Simulation summary

| compound | space group | method | result | observed |
|---|---|---|---|---|
| Pd₁₇Ba₂ | R3̄m, No. 166 | DFT (r2SCAN) | energy above the convex hull 23 meV per atom; E_coh 4.09 eV/atom; density of states at the Fermi energy 1.21 per eV per atom; Sommerfeld parameter γ from the bare DOS at E_F 54.1 mJ/(mol K²); density ρ 10.32 g/cm3 | - |
| CuAl2S4 | I-42m | DFT (r2SCAN) | energy above the convex hull 75 meV per atom; E_coh 4.20 eV/atom; density of states at the Fermi energy 0.43 per eV per atom; Sommerfeld parameter γ from the bare DOS at E_F 7.07 mJ/(mol K²); density ρ 2.88 g/cm3 | - |
| B2 FeRh | Pm-3m | DFT (r2SCAN) | energy above the convex hull 0.0 meV per atom; E_coh 5.29 eV/atom; density of states at the Fermi energy 0.86 per eV per atom; Sommerfeld parameter γ from the bare DOS at E_F 4.04 mJ/(mol K²); density ρ 9.84 g/cm3 | - |
| AuPt₄Sr₂Sb₃ | P4̄m2, No. 115 | DFT (r2SCAN) | energy above the convex hull 1 meV per atom; E_coh 4.53 eV/atom; density of states at the Fermi energy 0.38 per eV per atom; Sommerfeld parameter γ from the bare DOS at E_F 8.9 mJ/(mol K²); density ρ 11.04 g/cm3; E_form (SOC) -0.764 eV/atom | - |
| InPdTe | F4̄3m, No. 216 | DFT (r2SCAN) | energy above the convex hull 140 meV per atom; E_coh 3.28 eV/atom; density of states at the Fermi energy 0.45 per eV per atom; Sommerfeld parameter γ from the bare DOS at E_F 3.18 mJ/(mol K²); density ρ 8.06 g/cm3; E_form (SOC) -0.349 eV/atom | - |
| SnAu₅Pd₆ | Immm, No. 71 | DFT (r2SCAN) | energy above the convex hull 5 meV per atom; E_coh 3.99 eV/atom; density of states at the Fermi energy 0.25 per eV per atom; Sommerfeld parameter γ from the bare DOS at E_F 7.1 mJ/(mol K²); density ρ 14.7 g/cm3; E_form (SOC) -0.243 eV/atom | - |
| Mn2Fe3Zn | P4/mmm | DFT (r2SCAN) | energy above the convex hull 132 meV per atom; E_coh 3.57 eV/atom; density of states at the Fermi energy 0.45 per eV per atom; Sommerfeld parameter γ from the bare DOS at E_F 6.42 mJ/(mol K²); density ρ 7.38 g/cm3 | - |
| Ni3InSn5 | C2/m | DFT (r2SCAN) | energy above the convex hull 82 meV per atom; E_coh 3.71 eV/atom; density of states at the Fermi energy 0.28 per eV per atom; Sommerfeld parameter γ from the bare DOS at E_F 6.03 mJ/(mol K²); density ρ 7.48 g/cm3; E_form (SOC) -0.075 eV/atom | - |
| PtTaTi₂ | P4₂/mmc, No. 131 | DFT (r2SCAN) | energy above the convex hull 0.0 meV per atom; E_coh 6.40 eV/atom; density of states at the Fermi energy 0.67 per eV per atom; Sommerfeld parameter γ from the bare DOS at E_F 6.28 mJ/(mol K²); density ρ 11.98 g/cm3; E_form (SOC) -0.657 eV/atom | - |
| Zn₄Pd₅Zr | P4/mmm, No. 123 | DFT (r2SCAN) | energy above the convex hull 35 meV per atom; E_coh 3.81 eV/atom; density of states at the Fermi energy 0.37 per eV per atom; Sommerfeld parameter γ from the bare DOS at E_F 8.8 mJ/(mol K²); density ρ 9.96 g/cm3 | - |
| BaNiCuSi | P63mc | DFT (r2SCAN) | energy above the convex hull 36 meV per atom; E_coh 4.18 eV/atom; density of states at the Fermi energy 0.48 per eV per atom; Sommerfeld parameter γ from the bare DOS at E_F 4.56 mJ/(mol K²); density ρ 5.84 g/cm3 | - |
| Y5MgIn4 | P4/mmm | DFT (r2SCAN) | energy above the convex hull 55 meV per atom; E_coh 3.71 eV/atom; density of states at the Fermi energy 0.53 per eV per atom; Sommerfeld parameter γ from the bare DOS at E_F 12.5 mJ/(mol K²); density ρ 5.80 g/cm3 | - |
| CuNi₂Sc₃ | P3̄m1, No. 164 | DFT (r2SCAN) | energy above the convex hull 3 meV per atom; E_coh 4.61 eV/atom; density of states at the Fermi energy 0.70 per eV per atom; Sommerfeld parameter γ from the bare DOS at E_F 9.84 mJ/(mol K²); density ρ 5.46 g/cm3 | - |
| Ga₉Ir₃Eu₂ | Cmcm, No. 63 | DFT (r2SCAN) | energy above the convex hull 0.0 meV per atom; E_coh 4.32 eV/atom; density of states at the Fermi energy 0.48 per eV per atom; Sommerfeld parameter γ from the bare DOS at E_F 16.0 mJ/(mol K²); density ρ 10.49 g/cm3; E_form (SOC) -0.660 eV/atom | - |
| Ni₃Si (trinickel silicide) | P6₃/mmc, No. 194 | DFT (r2SCAN) | energy above the convex hull 31 meV per atom; E_coh 5.06 eV/atom; density of states at the Fermi energy 0.49 per eV per atom; Sommerfeld parameter γ from the bare DOS at E_F 4.60 mJ/(mol K²); density ρ 8.13 g/cm3 | Ni3Si (cubic, Pm-3m): density 7.9 g/cm³ |
| Sc7Ru2Te2 | Imm2 | DFT (r2SCAN) | energy above the convex hull 21 meV per atom; E_coh 4.87 eV/atom; density of states at the Fermi energy 0.54 per eV per atom; Sommerfeld parameter γ from the bare DOS at E_F 14.1 mJ/(mol K²); density ρ 5.30 g/cm3; E_form (SOC) -0.750 eV/atom | - |